Computed values

With r²SCAN, we obtain for tetragonal Y2NbIr4Ga3 (P-4m2) a hull distance of 56 meV per atom, an E_coh of 5.94 eV atom⁻¹, a density of states at the Fermi energy of 0.62 per eV per atom, an unenhanced Sommerfeld coefficient γ of 14.6 mJ/(mol K²), a volumetric mass density of 11.25 g/cc and an E_form (SOC) of -0.770 eV atom⁻¹. Calculations on Sc4Rh2CuAg (R-3m) with r²SCAN yield a hull distance of 32 meV per atom, an E_coh of 4.86 eV atom⁻¹, a density of states at the Fermi energy of 0.61 per eV per atom, an unenhanced Sommerfeld coefficient γ of 11.52 mJ/(mol K²) and a volumetric mass density of 6.62 g/cc. With PBEsol+DMFT, we obtain for tetragonal HfTiCoIn (P4mm) (under uniaxial strain of +1% in the [110] direction) a Sommerfeld constant of 13.484 mJ/(mol K²). With PBEsol, we obtain for SiC (I212121) a softest optical mode frequency at q = 0 (negative if unstable) of 223.5 1/cm, an orientation-averaged linear thermal expansion coefficient αL(300 K) of 2.246 ppm/K, a Grüneisen parameter at 300 K of 0.543, a Cp at 300 K of 31.00 J/(mol K) and a S at 298.15 K of 23.42 J/(mol K). Experiment gives SiC (alpha, P63mc) a heat capacity of 26.8 J/(mol K) (ceramic, 298 K, sintered, drop calorimeter). Experiment gives SiC (phase not stated) a Grüneisen parameter of 0.76 (300 K) and a standard entropy of 16.61 J/(mol K) (298.15 K). Experiment gives SiC (α, P63mc) a linear thermal expansion coefficient of 4 10⁻⁶/K (ceramic, 298 to 973 K, sintered). Calculations on anti-bixbyite magnesium phosphide (Mg3P2) with r²SCAN yield a heat capacity at constant volume (50 K) of 15.5 J/(mol K), a heat capacity at constant volume (100 K) of 53.0 J/(mol K), a heat capacity at constant volume (200 K) of 95.5 J/(mol K), a heat capacity at constant volume (298 K) of 110.0 J/(mol K), a heat capacity at constant volume (600 K) of 121.0 J/(mol K) and a heat capacity at constant volume (1000 K) of 123.5 J/(mol K). Calculations on tetragonal LaRu2Sb2 (I4/mmm) with PBEsol+DMFT yield a Sommerfeld constant of 7.795 mJ/(mol K²). Calculations on tetragonal Na2Zn7Sn2As8 (P-4m2) with a learned potential, harmonic, on a structure that the potential relaxed and DFT didn't yield a MLIP ratio of the top to the bottom of the first phonon gap (1 if gapless) of 1, a MLIP zero-point energy E_ZPE of 27.9 meV per atom and a MLIP vibrational entropy S_vib at 298 K of 697 J/(mol K). With PET-OMat, harmonic, at constant volume, on a structure that the potential relaxed and DFT didn't, we obtain for orthorhombic YMgFe2 (Pmma) a harmonic heat capacity at 298 K by a learned potential of 93.6 J/(mol K). Calculations on Li4Ba2TlBi3 (P-4m2) with r2SCAN+rVV10 yield a hull distance of 49 meV per atom, an E_coh of 2.85 eV atom⁻¹, a density of states at the Fermi energy of 0.38 per eV per atom, an unenhanced Sommerfeld coefficient γ of 8.9 mJ/(mol K²), a volumetric mass density of 6.75 g/cc and an E_form (SOC) of -0.771 eV atom⁻¹. Calculations on NiMnVS4 (Imma) with r²SCAN yield a hull distance of 0.0 meV per atom, an E_coh of 4.41 eV atom⁻¹, a density of states at the Fermi energy of 0.27 per eV per atom, an unenhanced Sommerfeld coefficient γ of 4.41 mJ/(mol K²) and a volumetric mass density of 4.14 g/cc. Calculations on tetragonal Hf4PdGa (P4/mcc) with r²SCAN yield a hull distance of 37 meV per atom, an E_coh of 5.85 eV atom⁻¹, a density of states at the Fermi energy of 0.65 per eV per atom, an unenhanced Sommerfeld coefficient γ of 9.24 mJ/(mol K²), a volumetric mass density of 12.58 g/cc and an E_form (SOC) of -0.454 eV atom⁻¹. Calculations on orthorhombic ScPdZn (Cmcm) with first-order quasi-harmonic phonons in HSE06 (with r2SCAN's k-mesh correction) yield a mean linear thermal expansivity αV/3 at 300 K from HSE06 of 12.1 ppm/K, a mean αL (HSE06, 300–1000 K) of 12.7 ppm/K, a thermodynamic Grüneisen parameter at 300 K calculated with the HSE06 hybrid functional of 1.67, a HSE06-calculated thermal pressure slope αV·KT at 300 K of 3.85 MPa/K, a HSE06 bulk modulus (Reuss average) at 300 K of 102.5 GPa and a constant-pressure heat capacity Cp at 300 K (HSE06) of 73.8 J/(mol K).